Computed values

Calculations on LaPd3P2 (C2/m) with DFT-r2SCAN yield a plasma frequency of 2.31 eV, a root-mean-square Fermi velocity of 2.92 ×10⁵ m/s, an electrical resistivity times electron MFP of 28.7 ×10⁻¹⁶ Ω m², an ω_p,min of 1.83 eV, a largest principal plasma frequency of 2.66 eV and a resistivity × MFP along the best axis of 22.8 ×10⁻¹⁶ Ω m².
Calculations on Ge on P's site in alpha-ZnP2 (P43212) (site 8b at 0.18 0.7 0.44, in the growth that favours it most) with r2SCAN with HSE06 band edges yield a formation energy for E_F in the middle of the band gap of 1.01 eV.